First-principles data

Sr-Au-Ga compound Sr5Au2Ga (I4/mcm) | r2SCAN | density of states at the Fermi energy including spin-orbit interaction: 0.66 per eV per atom
strontium cerium protactinium nitride (Sr4Ce3PaN8) (R-3m) | r2SCAN | bulk resistivity times mean free path along the axis where the product is largest: 120 ×10⁻¹⁶ Ω m² | transport spin polarisation: 80 %
Sr6P3N (R-3) | r2SCAN+SOC (remark: The undoped crystal's own electrons and holes change the coefficient by 10 μV/K or more up to 10¹⁸ per cm³ at 900 K, and the second set's often at heavier doping and lower temperature too. Those values hang on the gap, and on giving electrons and holes the same relaxation time. r2SCAN usually makes a gap too narrow; The holes are so heavy that they may hop rather than move in bands, which the calculation assumes) | σaa/τ at zero doping and T = 900 K: 0.0089 ×10¹⁸ per Ω m s | conductivity-to-relaxation-time ratio (undoped, c direction, 900 K): 0.0094 ×10¹⁸ per Ω m s
indium monochloride (Cmcm), mobile holes (h⁺) | r2SCAN+SOC | (S²σ/τ)_max at T = 300 K: 7.9 ×10¹⁰ W/(m K² s) | (S²σ/τ)_max at T = 600 K: 17 ×10¹⁰ W/(m K² s) | (S²σ/τ)_max at T = 900 K: 25 ×10¹⁰ W/(m K² s)
strontium palladium gold silicide (SrPdAuSi2) (I-4m2), +1.2% uniaxial strain along [110] | r2SCAN | softest optical mode frequency at q = 0 (negative if unstable): 56.81 cm⁻¹
Ca2GeS4 (Pnma) | r2SCAN+rVV10 | Ge-site Vzz: -1.74 ×10²¹ V/m² | EFG asymmetry (Ge): 0.35 | absolute value of the nuclear quadrupole coupling constant of germanium: 8.23 MHz | Ge NQR frequency ν_NQR (highest line): 1.36 MHz
CaRuO4 (P-1), at 300 K | r2SCAN | wavenumber below which vibrational modes carry 50% of the heat current: 67 cm⁻¹ | wavenumber below which vibrational modes carry 90% of the heat current: 224 cm⁻¹
lanthanum selenide (La2Se5) (Cmcm) | r2SCAN+rVV10 | partial DOS of La 5d states at EF per eV and La atom: 0.022 | partial DOS of La 4f states at EF per eV and La atom: 0.017 | partial DOS of Se 4p states at EF per eV and Se atom: 0.19